DFT results

At the GGA-PBEsol level, AlAs3In3N (space group P3m1, trigonal) shows a cell volume V of 186.9 Å³ and a number of atoms in the cell of 8.

At the CHGNet 0.3.0 (machine-learned potential) level, FeHS2 (space group Cmcm, orthorhombic) shows a cell volume V (16 atoms) of 222.4 Å³ and a volume per atom of 13.90 Å³.

At the HSE06 level, B6FeTi2 (space group R-3m, rhombohedral) shows a cell volume V (hexagonal axes, 27 atoms) of 227.3 Å³.

According to PET-MAD-S 1.6 (machine-learned potential), alpha-KHF2 (space group I4/mcm) has a cell volume V (Z = 4) of 212.3 Å³ and a volume per atom of 13.27 Å³.

At the r²SCAN level, Gd2NSrTl (space group P4/mmm, tetragonal) shows a cell volume V (Z = 1) of 123.8 Å³.

According to r2SCAN+rVV10, Ac3Br3Os (space group P2_1/m, monoclinic) has a cell volume V of 513.8 Å³, a number of atoms in the cell of 14 and a volume per atom of 36.70 Å³.

At the MACE-MPA-0 (machine-learned potential) level, HfNiSi4Zr2 (space group Pm, monoclinic) shows a cell volume V of 130.5 Å³ and a number of formula units Z of 1.

At the r²SCAN level, Cs3CdBiTe (space group Pmc21) shows a cell volume V of 570.6 Å³ and a number of formula units Z of 2.

At the B1WC level, CdS2Sn (space group P-3m1, trigonal) shows a cell volume V (4 atoms) of 88.18 Å³ and a volume per atom of 22.05 Å³.

At the SG4 level, BaLi2Na2P2 (space group R-3m, rhombohedral) shows a cell volume V (hexagonal axes) of 457.9 Å³ and a number of formula units Z of 3.

According to MACE-MPA-0 (machine-learned potential), Cu3Ir4Ga2 (space group P-3m1) has a cell volume V (Z = 1) of 122.0 Å³.

At the LDA level, O9Sr3Ti2Zr (space group Cmmm, orthorhombic) shows a cell volume V (30 atoms) of 368.6 Å³.

At the MACE-MPA-0 (machine-learned potential) level, D022 niobium trialuminide shows a cell volume V (8 atoms) of 123.8 Å³ and a volume per atom of 15.47 Å³.

At the r²SCAN level, kagome Fe3Sn2 (space group R-3m) shows a cell volume V (hexagonal axes) of 492.6 Å³, a number of formula units Z of 6 and a volume per atom of 16.42 Å³.

According to MACE-MPA-0 (machine-learned potential), ordered InGa0.5Al0.5O3 (space group R3, rhombohedral) has a cell volume V (hexagonal axes, 30 atoms) of 329.8 Å³ and a volume per atom of 10.99 Å³.

At the optB88-vdW level, ordered Cs1.5K0.5AuAs0.5P0.5 (space group Pm, monoclinic) shows a cell volume V of 280.0 Å³ and a number of atoms in the cell of 8.